With hybrid DFT (HSE06), we obtain for the (110) surface plane of AlMg2AgTe4 in I-42m, tetragonal (top layer AgAlTe2, then Te, from the bulk band edges) an E_vac − E_CBM of 3.37 eV.

Calculations on the (111) surface plane of half-Heusler PdYSb in F-43m, cubic (top layer Y, then Pd, from the bulk band edges) with hybrid DFT (HSE06) yield an E_vac − E_CBM of 2.77 eV.

With hybrid DFT (HSE06), we obtain for the (110) surface plane of alpha-manganese(IV) fluoride (top layer half a plane of F, then half a plane of F, F and F, from the bulk band edges) an E_vac − E_CBM of 8.56 eV.

Calculations on the (100) surface plane of spinel manganese gallium oxide (top layer half a plane of Mn, then 2 O, from the bulk band edges) with r2SCAN+U yield an E_vac − E_CBM of 3.17 eV.

Calculations on the (100) surface of LaTl5Te4 in C2/m (9.9 Å film) with HSE12 yield an E_vac − E_CBM of 2.36 eV.

With hybrid DFT (HSE06), we obtain for the (011) surface of BeSiAsP in I212121 (ending in half a plane of As over Be, from the bulk band edges) an E_vac − E_CBM of 3.67 eV.

With hybrid DFT (HSE06), we obtain for the (001) surface of Cs2PSe5 in P-1 (ending in Se over Cs, from the bulk band edges) an E_vac − E_CBM of 3.08 eV.

With hybrid DFT (HSE06), we obtain for the (010) surface plane of InBiBa2S5 in Cmc21, orthorhombic (top layer S, then S, from the bulk band edges) an E_vac − E_CBM of 4.05 eV.

Calculations on the (010) surface plane of PdO2 (palladium(IV) oxide) in Pnnm, orthorhombic (top layer half a plane of O, then Pd, 2 O and Pd, from the bulk band edges) with DFT (r2SCAN) yield an E_vac − E_CBM of 7.42 eV.

Calculations on the (110) surface plane of Zn2PAt in I-42d, tetragonal (t_film = 8.5 Å) with mBEEF yield an E_vac − E_CBM of 3.64 eV.

With DFT-LDA, we obtain for the (010) surface of Cs2TlSb in P21/m (4.7 Å film) an E_vac − E_CBM of 1.98 eV.

With hybrid DFT (HSE06), we obtain for the (01-12) surface plane of Zn3Cu6As4S12 in R3, rhombohedral (top layer AsS, then AsS and Cu, from the bulk band edges) an E_vac − E_CBM of 4.11 eV.

With mBEEF, we obtain for the (11-20) surface of MgCd3STe3 in P3m1 (11.1 Å film) an E_vac − E_CBM of 3.72 eV.

Calculations on the (100) surface plane of CaTaO2N (calcium tantalum oxynitride) in Pmc21, orthorhombic (top layer N, then Ta, from the bulk band edges) with hybrid DFT (HSE06) yield an E_vac − E_CBM of 3.40 eV.

Calculations on the (100) surface plane of ordered CdS0.8Te0.2 in I-4m2, tetragonal (t_film = 8.5 Å) with hybrid DFT (HSE06) yield an E_vac − E_CBM of 3.92 eV.

With PBEsol+D3(BJ), we obtain for the (0001) surface of Sr3As2 in P-3m1 (20.2 Å film) an E_vac − E_CBM of 2.09 eV.

Calculations on the (101) surface plane of chalcopyrite silver gallium ditelluride (top layer Te, then Ga, from the bulk band edges) with r2SCAN+rVV10 yield an E_vac − E_CBM of 4.39 eV.

With r2SCAN+rVV10, we obtain for the (103) surface plane of Sr4As2O in I4/mmm, tetragonal (top layer half a plane of Sr, then As, from the bulk band edges) an E_vac − E_CBM of 0.54 eV.

With DFT (r2SCAN), we obtain for the (001) surface plane of MnBi4S7 in C2/m, monoclinic (top layer S, then Bi, from the bulk band edges) an E_vac − E_CBM of 3.81 eV.

Calculations on a 2D form of AlInS3 in Cmc21, orthorhombic (3 monolayers) with HISS yield an E_vac − E_CBM of 4.25 eV.

With DFT (r2SCAN), we obtain for the (011) surface plane of AuCuF5 in P-1, triclinic (top layer F, then F and CuAuF, from the bulk band edges) an E_vac − E_CBM of 7.03 eV.

Calculations on the (10-10) surface plane of Nd2TeS2 in P-3m1, trigonal (top layer half a plane of Te, then NdS, from the bulk band edges) with hybrid DFT (HSE06) (remark: 4f levels left out) yield an E_vac − E_CBM of 3.49 eV.

With hybrid DFT (HSE06), we obtain for the (110) surface plane of Ba2GdNbO6 (barium gadolinium niobate) in I4/m, tetragonal (top layer O, then GdNbO2, from the bulk band edges) an E_vac − E_CBM of 1.72 eV.

Calculations on the (0001) surface plane of Bi4PbTe7 in P-3m1, trigonal (top layer Te, then Bi, Te and Pb, from the bulk band edges) with hybrid DFT (HSE06) yield an E_vac − E_CBM of 4.41 eV.